Calculations on thallium (Tl) (P6_3/mmc) with AM05 yield a density of states within about 0.2 eV of the Fermi level of 0.437 states/eV per atom and a mean Fermi velocity of 11.07 10⁵ m/s.

Calculations on CaF2-type PtGa2 (on the lattice of AuGa2) with GGA-PBE yield a density of states within about 0.2 eV of the Fermi level of 0.469 states/eV per atom, a mean Fermi velocity of 8.510 10⁵ m/s, a shear modulus (Hill average) of 21.37 GPa, a Young's modulus (Hill average) of 57.40 GPa, an elastic constant C11 of 83.79 GPa and an elastic constant C12 of 49.47 GPa.